triclinic PF4 (P1)
functional: HSE06+BSE
E_B of the lowest-lying direct exciton: 2.897 eV
energy of the first bright exciton: 4.821 eV
refractive index n at 589 nm with electron-hole interaction: 1.486

L10 NiCu
functional: DFT (r2SCAN)
single-axis rms displacement u_rms (Ni, 298 K): 0.073 Å
single-axis rms displacement u_rms (Cu, 298 K): 0.071 Å

trigonal NaLiNbCl6 (P-31c)
functional: hybrid DFT (HSE06)
theoretical smallest direct band-gap energy E_g,dir: 1.49 eV

melt-quenched amorphous Se-Te-In (24 at.% Te and 7 at.% In, balance Se)
functional: r²SCAN+rVV10
remark: a learned potential made the glass; its conductivities tend to be high
Cahill-Watson-Pohl minimum thermal conductivity at T = 300 K: 0.24 W/(m K)
high-temperature minimum thermal conductivity (Cahill model): 0.25 W/(m K)
longitudinal acoustic (LA) sound velocity v_LA: 2.13 km/s
transverse speed of sound: 1.15 km/s

RhGa2 (I4/mcm)
functional: DFT (PBEsol)
bulk modulus K: 121 GPa

rhombohedral Pb3Bi3InTe8 (R-3m)
functional: r²SCAN+rVV10
bulk modulus K: 42 GPa

triclinic Mg2MnTaO6 (P1), at a temperature of 600 K
functional: r²SCAN+U
a-axis κ_ph within one 100 nm crystallite: 3.0 W/(m K)
b-axis lattice thermal conductivity of a single 100 nm grain: 3.0 W/(m K)
lattice contribution to the thermal conductivity along c within one grain of size 100 nm: 3.1 W/(m K)

triclinic FePS3 (iron phosphorus trisulfide) (P-1)
functional: r²SCAN + spin-orbit coupling
Fe orbital moment for magnetization along [−0.09 −0.28 1]: 0.055 Bohr magnetons
Fe orbital moment for magnetization along [1 −0.96 0.08]: 0.048 Bohr magnetons

tetragonal Mn5Si3 (I4/mcm)
functional: DFT (r2SCAN)
mean Bader effective charge Q_B of Mn: 0.39 e
mean Bader effective charge Q_B of Si: -0.65 e

orthorhombic PbTi2O5 (Pmmn)
functional: DFT (r2SCAN)
percent a-axis strain at 1% volumetric strain: -0.14
percentage b-axis strain at 1% volumetric strain: 0.07
percent change in lattice parameter c per 1% change in volume: 1.06

orthorhombic ScMnGa2 (Cmcm)
functional: DFT (r2SCAN)
μ_0M: 0.55 T
spin polarization at the Fermi level: -36 %

TiNiSi-type TiPtGe, (010) slab, 5.8 Å thin film
functional: r²SCAN+SOC
vacuum work function: 4.56 eV

La2MnIr4P3 (P-4m2)
functional: DFT (r2SCAN)
modulus of rigidity (G): 82.7 GPa
Young's modulus of elasticity: 215 GPa
Poisson's ratio (μ): 0.30
D_calc: 11.6 g/cm³
bulk modulus: 180 GPa
universal elastic anisotropy index: 0.12

monoclinic Ba3PtSn3 (C2/m)
functional: DFT (r2SCAN)
electron occupation of the 5p subshell per barium atom: 6.0
occupied Ba 5p band center relative to the Fermi level: -13.98 eV
electron occupation of the 5d subshell per platinum atom: 9.2
occupied Pt 5d band center relative to the Fermi level: -3.00 eV
electron occupation of the 5s subshell per tin atom: 1.6
occupied Sn 5s band center relative to the Fermi level: -7.07 eV

Ba2SiSe4 (P21/m), Si vacancy
functional: r²SCAN+rVV10 with HSE06 band edges
0–0 transition energy for electron capture starting from charge state 0: 1.76 eV
lattice reorganization energy λ (e⁻ capture, initial q = 0): 1.08 eV
average phonon energy ⟨ħω⟩ for electron trapping at a defect of charge 0: 19 meV
classical NMP barrier (e⁻ capture, initial charge state 0): 0.11 eV
peak photon energy emitted if electron capture by the 0 charge state is radiative: 0.68 eV
emission FWHM at 300 K for electron capture in charge state 0: 0.57 eV

tetragonal Pt2FePd5 (I4/mmm)
functional: EAM (force field)
cell volume per atom: 14.2 Å³ per atom

hexagonal CsNb6I11 (P6322)
functional: r²SCAN+rVV10
m_e* (DOS): 11 m_e
conduction-band effective DOS at 300 K: 8.5e+20 per cm³
gap to the next-higher conduction band in the same spin channel: 0.17 eV
hole effective mass: 18 m_e
density of states effective mass of holes: 9.4 m_e
N_v at 300 K: 7.2e+20 per cm³

trigonal ScGaAl2N4 (P3m1)
functional: DFT (r2SCAN)
conduction-band effective mass: 0.95 m_e

Pa2IBr8 (C2/m)
functional: r²SCAN+rVV10 shifted to the HSE06 gap
refractive index n for 589 nm light polarised at 31° to the c axis: 1.81
index of refraction at 589 nm along a principal axis tilted 22° from a: 2.05
b-axis refractive index at 589 nm: 2.16

orthorhombic Y11Mg9Pd4 (Cmmm)
functional: DFT (r2SCAN)
distance between the nearest yttrium and palladium atoms: 2.86 Å
distance between the nearest magnesium and palladium atoms: 3.10 Å
distance between the nearest yttrium and magnesium atoms: 3.23 Å

4Hb-TaSe2 (P63/mmc), Si substituting for Se (site 1 of 2), 1 in 24
functional: DFT (r2SCAN)
remark: doubtful: it includes the strain energy of another functional's geometry
substitution energy: 2.48 eV

monoclinic ZrTi3O8 (Pm), uniaxial strain ε = -2.4% along [010]
functional: DFT (PBEsol)
cell volume per atom: 11.9 Å³ per atom

tetragonal Sr2NiPt3Al4 (P-4m2)
functional: DFT (r2SCAN)
Sr-4d N(E_F) per eV per Sr atom: 0.41
Ni-3d N(E_F) per eV per Ni atom: 0.63
Pt-5d N(E_F) per eV per Pt atom: 0.26
Al-3p N(E_F) per eV per Al atom: 0.47

monoclinic RbLaPdO3 (C2/m)
functional: DFT (r2SCAN)
energy above hull (E_hull): 0.0 meV atom⁻¹
cohesive energy E_c: 5.05 eV/atom
D_calc: 6.19 g/cm³